First-principles data

InAl4As4Sb in #160 (ε_biax = +1% in the (0001) plane) was studied in DFT (PBEsol), where its mean electron mass equals 0.07 electron masses.
NaLiIn2I4 in #10 was studied in r2SCAN+rVV10, where its energy above hull equals 54 meV/atom, its cohesive energy equals 2.65 eV/atom, its density equals 4.52 g/cm³ and its formation energy with spin-orbit coupling equals -0.901 eV/atom.
Within optPBE-vdW, KHI2 in #166 is found to have an elastic constant C44 of -0.61 GPa.
BaNiCuSi in #186 was studied in r2SCAN meta-GGA, where its colour CIELAB (L*) equals 77, its colour CIELAB (a*) equals 0.00, its colour CIELAB (b*) equals 15 and its colour CIELAB (C*) equals 15.